Crystal, Space group, Functional, Enthalpy of formation [eV/atom]
Ca8Mg2Au, C2/m, r2SCAN, -0.17
Na₂Nb₄O₁₁, R3̄c, r2SCANh, -2.82